With PET-OMat-S (machine-learned potential), we obtain for tetragonal Zr-Ti-Mn-Rh compound Zr2Ti2Mn3Rh (P4/mmm) (4 + 4 superlattice) (remark: doubtful: it relaxed to a cell whose proportions differ from the given one's by over 8%) a shear modulus (Hill average) of 52.97 GPa, a Young's modulus (Hill average) of 142.0 GPa, an elastic constant C11 of 249.1 GPa, an elastic constant C12 of 88.86 GPa, an elastic constant C13 of 101.5 GPa and an elastic constant C33 of 255.3 GPa. With r2SCAN+SOC, we obtain for monoclinic Rb6O2Se (C2/m) a valence spin splitting of 0.00 meV, a valence spin splitting coefficient α of 0.00 eV Å, a conduction spin splitting of 0.00 meV and a conduction spin splitting coefficient α of 0.00 eV Å. Calculations on cubic Sc-Ag-Zn-In compound ScAgZnIn (F-43m) with r2SCAN yield a unscreened plasma energy of free electrons of 5.37 eV, a lowest plasmon of 12.18 eV, a plasmonic quality −ε1/ε2 at 633 nm of 0.38, a sunlight absorbed by an opaque piece of 43 %, a daylight through a 10 nm film of 24 % and a mean interband ε2 from 800 to 2500 nm of 13. Calculations on Ba2MgAsP (Cmc21) (at 600 K) with r2SCAN+rVV10 yield a median free path (heat carriers) of 20 nm, a median speed (heat carriers) of 2.1 km/s and a median lifetime (heat carriers) of 9.1 ps. With HSE06, we obtain for gasparite-(Ce) (CeAsO4) a theoretical least direct gap of 4.21 eV. With r2SCAN, we obtain for a (110)-oriented surface of tetragonal Ir-Rh-Ni-Al compound IrRhNi2Al4 (P4/mmm) (8.3 Å film) a mean distance to the nearest neighbour of 2.472 Å, a distance between the film's outermost nuclei of 6.458 Å and a shortest distance between two atoms of 2.388 Å. Calculations on tetragonal GdBi2O4At (P4/mmm) with r2SCAN yield an energy above hull of 0.0 meV/atom, a density of 9.16 g/cm³ and a formation energy with spin-orbit coupling of -1.874 eV/atom. Calculations on hexagonal La(SH)3 (P6_3/m) with r2SCAN yield an energy of formation of -1.03 eV/atom.